First-principles data

formula, space group, functional, result
CuNiSb2, P-3m1, r2SCAN meta-GGA, (ρλ)_ab 10.45 10⁻¹⁶ Ω m²; c-axis resistivity scaling figure of merit (ρ_0λ) 15.81 10⁻¹⁶ Ω m²
YTi2, R-3m, DFT (PBEsol), (ρλ)_ab 9.620 10⁻¹⁶ Ω m²; c-axis resistivity scaling figure of merit (ρ_0λ) 17.17 10⁻¹⁶ Ω m²; ν (Hill average) 0.332; polycrystalline longitudinal sound velocity 4.766 km/s; polycrystalline transverse sound velocity 2.391 km/s; elastic-constant Debye temperature T_D 290.8 K